Zr2HSe (P3m1) by BEEF-vdW -> magnetization M 0.00 μ_B/atom
FeO3 (iron oxide) (Pm-3m, #221) by r2SCAN+U -> magnetization M 1.35 μ_B/atom
GdPdPt2 (P4/mmm) by r²SCAN -> magnetization M 0.00 μ_B/atom
intermetallic Hf2Pt (I4/mmm, #139) by r²SCAN -> magnetization M 0.00 μ_B/atom
KTl3CrF5 (potassium thallium chromium fluoride) (R-3m, #166) by r2SCAN+U -> magnetization M 0.00 μ_B/atom
Fe4BeB (iron beryllium boride) (P4/mcc, #124) by r²SCAN -> magnetization M 1.61 μ_B/atom
RbZnAlF6 (Imma) by r²SCAN -> magnetization M 0.00 μ_B/atom
Cr2Se2Te, 2D slab, two monolayers stacked with a 180° twist, tellurium above selenium by LDA+U -> magnetization M 1.25 μ_B/atom